trigonal CrO$_{6}$ScTe in No. 163, at 300 K
functional: r2SCAN+U
frequency below which phonons contribute 50% of κ$_{L}$ in 100 nm grains: 114 1/cm
frequency below which phonons contribute 90% of κ$_{L}$ in 100 nm grains: 281 1/cm

monoclinic AsGaO$_{6}$Zn$_{2}$ in No. 15, free holes
functional: HSE06+SOC
S at carrier concentration 1e+18 cm⁻³ and T = 300 K: 776 uV/K
S at carrier concentration 1e+19 cm⁻³ and T = 300 K: 578 uV/K
S at carrier concentration 1e+20 cm⁻³ and T = 300 K: 380 uV/K
S at carrier concentration 1e+21 cm⁻³ and T = 300 K: 183 uV/K